Computed values

Y6TeO12 (space group R-3), interstitial Te by r²SCAN with HSE06 band edges (remark: further charges may be stable) -> ZPL (h⁺ capture at q = +3) 2.49 eV, structural relaxation energy after a defect of charge +3 captures a hole 1.72 eV, mean phonon energy of the q → q + 1 hole-capture transition with q = +3 45 meV, lower bound on the electron–phonon coupling strength (Huang–Rhys S) for hole capture at defect charge +3 38.4, classical activation barrier to radiationless hole capture at a centre of charge +3 0.09 eV
SrCuScS3 (space group Cmcm), S vacancy, site 8f at 0 0.37 0.56 by r²SCAN with HSE06 band edges (remark: further charges may be stable) -> ZPL (h⁺ capture at q = +1) 1.05 eV, structural relaxation energy after a defect of charge +1 captures a hole 0.64 eV, mean phonon energy of the q → q + 1 hole-capture transition with q = +1 23 meV, lower bound on the electron–phonon coupling strength (Huang–Rhys S) for hole capture at defect charge +1 27.5, classical activation barrier to radiationless hole capture at a centre of charge +1 0.07 eV
BiGaTeO6 (space group P312), Ga vacancy by r²SCAN with HSE06 band edges (remark: further charges may be stable) -> ZPL of the conduction-band-to-defect transition (initial charge state 0) 2.92 eV, reorganisation energy λ for electron capture by a centre of charge 0 1.37 eV, average phonon energy for electron capture in charge state 0 86 meV, HR factor S, lower limit (e⁻ capture, charge state 0) 16.0, classical energy barrier to non-radiative electron capture by the defect in charge state 0 0.44 eV, PL peak position for radiative electron capture by the 0 charge state 1.55 eV
orthorhombic MgGeN2 (space group Pna21), Li on Mg's site by r²SCAN with HSE06 band edges (remark: further charges may be stable) -> ZPL of the conduction-band-to-defect transition (initial charge state 0) 3.11 eV, reorganisation energy λ for electron capture by a centre of charge 0 0.74 eV, average phonon energy for electron capture in charge state 0 60 meV, HR factor S, lower limit (e⁻ capture, charge state 0) 12.3, classical energy barrier to non-radiative electron capture by the defect in charge state 0 1.90 eV, PL peak position for radiative electron capture by the 0 charge state 2.37 eV
BiO4Sc (space group Cmmm), point defect Mg_Sc by r²SCAN with HSE06 band edges (remark: further charges may be stable) -> ZPL of the conduction-band-to-defect transition (initial charge state 0) 1.26 eV, reorganisation energy λ for electron capture by a centre of charge 0 0.76 eV, average phonon energy for electron capture in charge state 0 49 meV, HR factor S, lower limit (e⁻ capture, charge state 0) 15.5, classical energy barrier to non-radiative electron capture by the defect in charge state 0 0.08 eV
ordered InAs0.75P0.25 (space group Pmm2), point defect As_In, site 1a at 0 0 0 by r²SCAN+rVV10 with HSE06 band edges (remark: further charges may be stable) -> ZPL (h⁺ capture at q = +1) 0.34 eV, structural relaxation energy after a defect of charge +1 captures a hole 0.14 eV, mean phonon energy of the q → q + 1 hole-capture transition with q = +1 22 meV, lower bound on the electron–phonon coupling strength (Huang–Rhys S) for hole capture at defect charge +1 6.3, classical activation barrier to radiationless hole capture at a centre of charge +1 0.07 eV
GaN (gallium nitride), point defect Na_Ga by HSE06 -> ZPL of the conduction-band-to-defect transition (initial charge state -1) 1.94 eV, reorganisation energy λ for electron capture by a centre of charge -1 0.46 eV, average phonon energy for electron capture in charge state -1 58 meV, HR factor S, lower limit (e⁻ capture, charge state -1) 7.9, classical energy barrier to non-radiative electron capture by the defect in charge state -1 1.18 eV, PL peak position for radiative electron capture by the -1 charge state 1.48 eV
rutile SnO2 (space group P42/mnm), Se on O's site by r²SCAN with HSE06 band edges -> ZPL (h⁺ capture at q = 0) 1.48 eV, structural relaxation energy after a defect of charge 0 captures a hole 0.63 eV, mean phonon energy of the q → q + 1 hole-capture transition with q = 0 49 meV, lower bound on the electron–phonon coupling strength (Huang–Rhys S) for hole capture at defect charge 0 13.0, classical activation barrier to radiationless hole capture at a centre of charge 0 0.29 eV, luminescence band maximum for radiative capture of a hole by the defect with charge 0 0.85 eV
ZnInGaO4 (indium gallium zinc oxide) (space group R3m), point defect Sb_Zn by r²SCAN with HSE06 band edges (remark: further charges may be stable) -> ZPL (h⁺ capture at q = +1) 2.20 eV, structural relaxation energy after a defect of charge +1 captures a hole 0.78 eV, mean phonon energy of the q → q + 1 hole-capture transition with q = +1 58 meV, lower bound on the electron–phonon coupling strength (Huang–Rhys S) for hole capture at defect charge +1 13.4, classical activation barrier to radiationless hole capture at a centre of charge +1 0.65 eV, luminescence band maximum for radiative capture of a hole by the defect with charge +1 1.42 eV
O8Te3Zn2 (space group C2/c), point defect Li_Zn by r²SCAN with HSE06 band edges (remark: further charges may be stable) -> ZPL of the conduction-band-to-defect transition (initial charge state 0) 3.83 eV, reorganisation energy λ for electron capture by a centre of charge 0 0.98 eV, average phonon energy for electron capture in charge state 0 55 meV, HR factor S, lower limit (e⁻ capture, charge state 0) 18.1, classical energy barrier to non-radiative electron capture by the defect in charge state 0 2.06 eV, PL peak position for radiative electron capture by the 0 charge state 2.85 eV
AlGaO4Zn (space group Imma), point defect Li_Zn by r²SCAN with HSE06 band edges (remark: further charges may be stable) -> ZPL of the conduction-band-to-defect transition (initial charge state 0) 4.09 eV, reorganisation energy λ for electron capture by a centre of charge 0 1.13 eV, average phonon energy for electron capture in charge state 0 65 meV, HR factor S, lower limit (e⁻ capture, charge state 0) 17.4, classical energy barrier to non-radiative electron capture by the defect in charge state 0 1.93 eV, PL peak position for radiative electron capture by the 0 charge state 2.96 eV
MgCd2Se2S (space group Cmc21), S vacancy by r²SCAN+rVV10 with HSE06 band edges (remark: further charges may be stable) -> ZPL (h⁺ capture at q = +1) 1.47 eV, structural relaxation energy after a defect of charge +1 captures a hole 1.13 eV, mean phonon energy of the q → q + 1 hole-capture transition with q = +1 13 meV, lower bound on the electron–phonon coupling strength (Huang–Rhys S) for hole capture at defect charge +1 89.6, classical activation barrier to radiationless hole capture at a centre of charge +1 0.03 eV
tetragonal germanium dioxide, point defect Al_Ge by r²SCAN with HSE06 band edges (remark: further charges may be stable) -> ZPL of the conduction-band-to-defect transition (initial charge state 0) 3.03 eV, reorganisation energy λ for electron capture by a centre of charge 0 1.02 eV, average phonon energy for electron capture in charge state 0 68 meV, HR factor S, lower limit (e⁻ capture, charge state 0) 15.0, classical energy barrier to non-radiative electron capture by the defect in charge state 0 1.00 eV, PL peak position for radiative electron capture by the 0 charge state 2.01 eV
aragonite-type barium carbonate, point defect F_O, site 8d at 0.08 0.04 0.82 by r²SCAN with HSE06 band edges -> ZPL (h⁺ capture at q = 0) 3.37 eV, structural relaxation energy after a defect of charge 0 captures a hole 2.83 eV, mean phonon energy of the q → q + 1 hole-capture transition with q = 0 59 meV, lower bound on the electron–phonon coupling strength (Huang–Rhys S) for hole capture at defect charge 0 47.7, classical activation barrier to radiationless hole capture at a centre of charge 0 0.03 eV
O6ScY3 (space group R-3), point defect F_O, site 18f at 0.03 0.21 0.4 by HSE06 -> ZPL (h⁺ capture at q = 0) 5.54 eV, structural relaxation energy after a defect of charge 0 captures a hole 1.38 eV, mean phonon energy of the q → q + 1 hole-capture transition with q = 0 52 meV, lower bound on the electron–phonon coupling strength (Huang–Rhys S) for hole capture at defect charge 0 26.7, classical activation barrier to radiationless hole capture at a centre of charge 0 3.12 eV, luminescence band maximum for radiative capture of a hole by the defect with charge 0 4.15 eV
chalcopyrite copper aluminum ditelluride, point defect Te_i by r²SCAN+rVV10 with HSE06 band edges -> ZPL (h⁺ capture at q = -1) 1.49 eV, structural relaxation energy after a defect of charge -1 captures a hole 0.54 eV, mean phonon energy of the q → q + 1 hole-capture transition with q = -1 11 meV, lower bound on the electron–phonon coupling strength (Huang–Rhys S) for hole capture at defect charge -1 50.4, classical activation barrier to radiationless hole capture at a centre of charge -1 0.42 eV, luminescence band maximum for radiative capture of a hole by the defect with charge -1 0.95 eV
Sr3GeO5 (space group P4/ncc), Sr vacancy, site 8f at 0.06 0.94 0.25 by r²SCAN with HSE06 band edges -> ZPL of the conduction-band-to-defect transition (initial charge state -1) 3.31 eV, reorganisation energy λ for electron capture by a centre of charge -1 0.76 eV, average phonon energy for electron capture in charge state -1 40 meV, HR factor S, lower limit (e⁻ capture, charge state -1) 19.2, classical energy barrier to non-radiative electron capture by the defect in charge state -1 2.13 eV, PL peak position for radiative electron capture by the -1 charge state 2.55 eV
h-boron nitride, point defect Ta_i by r²SCAN+rVV10 with HSE06 band edges -> ZPL (h⁺ capture at q = 0) 2.98 eV, structural relaxation energy after a defect of charge 0 captures a hole 0.49 eV, mean phonon energy of the q → q + 1 hole-capture transition with q = 0 104 meV, lower bound on the electron–phonon coupling strength (Huang–Rhys S) for hole capture at defect charge 0 4.7, classical activation barrier to radiationless hole capture at a centre of charge 0 3.16 eV, luminescence band maximum for radiative capture of a hole by the defect with charge 0 2.49 eV
rutile TiO2 (space group P42/mnm), interstitial P by HSE06 -> ZPL (h⁺ capture at q = +4) 3.08 eV, structural relaxation energy after a defect of charge +4 captures a hole 0.98 eV, mean phonon energy of the q → q + 1 hole-capture transition with q = +4 86 meV, lower bound on the electron–phonon coupling strength (Huang–Rhys S) for hole capture at defect charge +4 11.4, classical activation barrier to radiationless hole capture at a centre of charge +4 1.13 eV, luminescence band maximum for radiative capture of a hole by the defect with charge +4 2.10 eV
ordered ZnSe0.5S0.5 (space group P-4m2), point defect S_Zn by r²SCAN with HSE06 band edges -> ZPL (h⁺ capture at q = -1) 1.69 eV, structural relaxation energy after a defect of charge -1 captures a hole 1.07 eV, luminescence band maximum for radiative capture of a hole by the defect with charge -1 0.62 eV, PL FWHM (300 K, hole capture, initial charge -1) 0.56 eV
O8P2SrZr (space group P-1), point defect Mn_Zr by r²SCAN with HSE06 band edges (remark: further charges may be stable) -> ZPL of the conduction-band-to-defect transition (initial charge state 0) 3.47 eV, reorganisation energy λ for electron capture by a centre of charge 0 1.54 eV, average phonon energy for electron capture in charge state 0 87 meV, HR factor S, lower limit (e⁻ capture, charge state 0) 17.8, classical energy barrier to non-radiative electron capture by the defect in charge state 0 0.61 eV, PL peak position for radiative electron capture by the 0 charge state 1.93 eV
Ag3AsSe4 (space group Pmn21), point defect Cr_As by r²SCAN+rVV10 with HSE06 band edges -> ZPL (h⁺ capture at q = -1) 0.52 eV, structural relaxation energy after a defect of charge -1 captures a hole 0.07 eV, luminescence band maximum for radiative capture of a hole by the defect with charge -1 0.46 eV, PL FWHM (300 K, hole capture, initial charge -1) 0.14 eV
KSnO(PO4) (space group Pna21), O vacancy, site 4a at 0.24 0.54 0.68 by r²SCAN with HSE06 band edges -> ZPL of the conduction-band-to-defect transition (initial charge state +2) 2.70 eV, reorganisation energy λ for electron capture by a centre of charge +2 1.67 eV, average phonon energy for electron capture in charge state +2 43 meV, HR factor S, lower limit (e⁻ capture, charge state +2) 39.0, classical energy barrier to non-radiative electron capture by the defect in charge state +2 0.16 eV, PL peak position for radiative electron capture by the +2 charge state 1.02 eV
SrIn2Se4 (space group Fddd), Se on In's site, site 32h at 0.09 0.0 0.95 by r²SCAN+rVV10 with HSE06 band edges (remark: further charges may be stable) -> ZPL of the conduction-band-to-defect transition (initial charge state 0) 1.40 eV, reorganisation energy λ for electron capture by a centre of charge 0 0.85 eV, average phonon energy for electron capture in charge state 0 15 meV, HR factor S, lower limit (e⁻ capture, charge state 0) 55.3, classical energy barrier to non-radiative electron capture by the defect in charge state 0 0.09 eV, PL peak position for radiative electron capture by the 0 charge state 0.55 eV
MgSe3Zn2 (space group Cc), point defect V_Zn, site 4a at 0.0 0.25 0.5 by r²SCAN with HSE06 band edges -> ZPL of the conduction-band-to-defect transition (initial charge state -1) 1.40 eV, reorganisation energy λ for electron capture by a centre of charge -1 0.43 eV, average phonon energy for electron capture in charge state -1 22 meV, HR factor S, lower limit (e⁻ capture, charge state -1) 19.9, classical energy barrier to non-radiative electron capture by the defect in charge state -1 0.54 eV, PL peak position for radiative electron capture by the -1 charge state 0.97 eV
BaBi2B4O10 (space group P21/c), Bi vacancy, site 4e at 0.27 0.65 0.63 by r²SCAN with HSE06 band edges -> ZPL of the conduction-band-to-defect transition (initial charge state -2) 2.32 eV, reorganisation energy λ for electron capture by a centre of charge -2 1.17 eV, average phonon energy for electron capture in charge state -2 105 meV, classical energy barrier to non-radiative electron capture by the defect in charge state -2 0.28 eV, PL peak position for radiative electron capture by the -2 charge state 1.15 eV, emission linewidth at room temperature for electron capture by the -2 charge state 0.84 eV
ordered Mg0.5Zn0.5Se0.5S0.5 (space group R3m), point defect V_Se by r²SCAN with HSE06 band edges -> ZPL of the conduction-band-to-defect transition (initial charge state +1) 1.64 eV, reorganisation energy λ for electron capture by a centre of charge +1 1.21 eV, average phonon energy for electron capture in charge state +1 13 meV, HR factor S, lower limit (e⁻ capture, charge state +1) 93.5, classical energy barrier to non-radiative electron capture by the defect in charge state +1 0.04 eV
wolframite-type gallium tantalate, point defect Ta_Ga by HSE06 -> ZPL (h⁺ capture at q = +1) 4.38 eV, structural relaxation energy after a defect of charge +1 captures a hole 0.82 eV, mean phonon energy of the q → q + 1 hole-capture transition with q = +1 85 meV, lower bound on the electron–phonon coupling strength (Huang–Rhys S) for hole capture at defect charge +1 9.7, classical activation barrier to radiationless hole capture at a centre of charge +1 3.84 eV, luminescence band maximum for radiative capture of a hole by the defect with charge +1 3.56 eV
zircon-type terbium phosphate, point defect Tb_i by r²SCAN with HSE06 band edges -> ZPL of the conduction-band-to-defect transition (initial charge state +2) 4.07 eV, reorganisation energy λ for electron capture by a centre of charge +2 2.20 eV, average phonon energy for electron capture in charge state +2 31 meV, classical energy barrier to non-radiative electron capture by the defect in charge state +2 0.39 eV, PL peak position for radiative electron capture by the +2 charge state 1.86 eV, emission linewidth at room temperature for electron capture by the +2 charge state 0.84 eV
ordered ZnTe0.5Se0.5 (space group Cm), point defect V_Te, site 2a at 0.68 0 0.54 by r²SCAN+rVV10 with HSE06 band edges (remark: further charges may be stable) -> ZPL (h⁺ capture at q = +1) 1.39 eV, structural relaxation energy after a defect of charge +1 captures a hole 1.00 eV, mean phonon energy of the q → q + 1 hole-capture transition with q = +1 13 meV, lower bound on the electron–phonon coupling strength (Huang–Rhys S) for hole capture at defect charge +1 78.4, classical activation barrier to radiationless hole capture at a centre of charge +1 0.04 eV
Al4B6O15 (space group R3), point defect F_O, site 9b at 0.17 0.8 0.9 by r²SCAN with HSE06 band edges -> ZPL (h⁺ capture at q = -1) 4.67 eV, structural relaxation energy after a defect of charge -1 captures a hole 2.36 eV, mean phonon energy of the q → q + 1 hole-capture transition with q = -1 89 meV, lower bound on the electron–phonon coupling strength (Huang–Rhys S) for hole capture at defect charge -1 26.7, classical activation barrier to radiationless hole capture at a centre of charge -1 0.56 eV, luminescence band maximum for radiative capture of a hole by the defect with charge -1 2.30 eV
PrOBr (space group P4/nmm), interstitial Br by r²SCAN+rVV10 with HSE06 band edges -> ZPL of the conduction-band-to-defect transition (initial charge state 0) 3.39 eV, reorganisation energy λ for electron capture by a centre of charge 0 1.14 eV, average phonon energy for electron capture in charge state 0 24 meV, classical energy barrier to non-radiative electron capture by the defect in charge state 0 1.12 eV, PL peak position for radiative electron capture by the 0 charge state 2.25 eV, emission linewidth at room temperature for electron capture by the 0 charge state 0.59 eV